First-principles data

hexagonal Re4B5 (rhenium boride) (space group P6_3/mmc)
functional: r2SCAN
B-p PDOS at E_F: 0.033 per eV per atom of any kind